Computed values

cubic Mn<sub>7</sub>Si (Fm-3m, cubic) | DFT-r2SCAN | net magnetic moment μ 3.11 μB/atom
rhombohedral GaZnPtBa (R3m, rhombohedral) | DFT-r2SCAN | B<sub>0</sub> 64 GPa
rhombohedral AuAgPt<sub>2</sub>Sc<sub>4</sub> (R-3m, rhombohedral) | DFT-r2SCAN | width of the photon-energy range with hyperbolic dispersion 0.00 eV | average interband dielectric loss factor ε″ over the 800–2500 nm band 25
tetragonal Ge<sub>13</sub>C (I-4m2, tetragonal), (001)-plane biaxial strain: -2% | DFT-r2SCAN | strain perpendicular to the (001) plane 1.422 %